DFT results

With r2SCAN, we obtain for La₂Ag₆In (P-3m1) an unscreened Drude plasma energy of 3.84 eV, a smallest principal value of unscreened ħω_p of 3.66 eV, a lowest plasmon energy of 9.66 eV, a negative of the ratio of the real to the imaginary part of the permittivity at 633 nm of 0.83, an opaque-surface solar absorptance α_sol of 34 % and a visible light transmittance of a 10 nm film of 35 %. Calculations on pentamagnesium digallide (Mg₅Ga₂) (Ibam) with r2SCAN yield an unscreened Drude plasma energy of 5.11 eV, a smallest principal value of unscreened ħω_p of 4.99 eV, a lowest plasmon energy of 12.50 eV, a negative of the ratio of the real to the imaginary part of the permittivity at 633 nm of 0.65, an opaque-surface solar absorptance α_sol of 28 % and a visible light transmittance of a 10 nm film of 11 %. Calculations on Ni₂Cu₅Ga (Pbam) with r2SCAN yield an unscreened Drude plasma energy of 4.90 eV, a smallest principal value of unscreened ħω_p of 4.66 eV, a lowest plasmon energy of 11.42 eV, a negative of the ratio of the real to the imaginary part of the permittivity at 633 nm of 0.69, an opaque-surface solar absorptance α_sol of 30 % and a visible light transmittance of a 10 nm film of 27 %. Calculations on ε′-iron monohydride with r2SCAN yield an unscreened Drude plasma energy of 5.17 eV, a smallest principal value of unscreened ħω_p of 4.70 eV, a lowest plasmon energy of 21.26 eV, an opaque-surface solar absorptance α_sol of 42 %, a visible light transmittance of a 10 nm film of 26 % and a spectral width of the hyperbolic regime of 0.00 eV. With r2SCAN, we obtain for SrAgGa₃ (Cmcm) an unscreened Drude plasma energy of 5.17 eV, a smallest principal value of unscreened ħω_p of 4.86 eV, a lowest plasmon energy of 12.32 eV, a negative of the ratio of the real to the imaginary part of the permittivity at 633 nm of 0.53, an opaque-surface solar absorptance α_sol of 36 % and a visible light transmittance of a 10 nm film of 29 %. Calculations on YAlGe (Cmcm) with r2SCAN yield an unscreened Drude plasma energy of 4.20 eV, a smallest principal value of unscreened ħω_p of 3.35 eV, a lowest plasmon energy of 15.40 eV, an opaque-surface solar absorptance α_sol of 46 %, a visible light transmittance of a 10 nm film of 22 % and a spectral width of the hyperbolic regime of 0.00 eV. Calculations on EuMn₂O₅ (Pbam) with r2SCAN+U yield an unscreened Drude plasma energy of 0.23 eV, an opaque-surface solar absorptance α_sol of 79 %, a visible light transmittance of a 10 nm film of 69 %, a spectral width of the hyperbolic regime of 0.00 eV and a mean imaginary dielectric constant ε₂ due to interband transitions at wavelengths of 800 to 2500 nm of 1.7. With r2SCAN, we obtain for Mg₄Cu₂In₃ (C2/m) an unscreened Drude plasma energy of 6.32 eV, a smallest principal value of unscreened ħω_p of 5.42 eV, a lowest plasmon energy of 11.80 eV, a negative of the ratio of the real to the imaginary part of the permittivity at 633 nm of 0.60, an opaque-surface solar absorptance α_sol of 24 % and a visible light transmittance of a 10 nm film of 14 %. With r2SCAN, we obtain for ScMg₂Rh₄In (P4/mmm) an unscreened Drude plasma energy of 5.02 eV, a smallest principal value of unscreened ħω_p of 4.78 eV, a lowest plasmon energy of 14.39 eV, a negative of the ratio of the real to the imaginary part of the permittivity at 633 nm of 0.09, an opaque-surface solar absorptance α_sol of 42 % and a visible light transmittance of a 10 nm film of 26 %. With r2SCAN, we obtain for Ba2MgZn (Fm-3m) an unscreened Drude plasma energy of 4.25 eV, a lowest plasmon energy of 7.93 eV, a negative of the ratio of the real to the imaginary part of the permittivity at 633 nm of 0.16, an opaque-surface solar absorptance α_sol of 39 %, a visible light transmittance of a 10 nm film of 35 % and a mean imaginary dielectric constant ε₂ due to interband transitions at wavelengths of 800 to 2500 nm of 22. Calculations on Zr₂PdSi₂ (C2/m) with r2SCAN yield an unscreened Drude plasma energy of 2.79 eV, a smallest principal value of unscreened ħω_p of 2.43 eV, a lowest plasmon energy of 17.50 eV, an opaque-surface solar absorptance α_sol of 47 %, a visible light transmittance of a 10 nm film of 25 % and a spectral width of the hyperbolic regime of 0.00 eV. With r2SCAN+rVV10, we obtain for Ba₃Au₂Bi₄ (C2/m) an unscreened Drude plasma energy of 2.28 eV, a smallest principal value of unscreened ħω_p of 0.98 eV, a lowest plasmon energy of 10.29 eV, an opaque-surface solar absorptance α_sol of 54 %, a visible light transmittance of a 10 nm film of 27 % and a spectral width of the hyperbolic regime of 0.00 eV.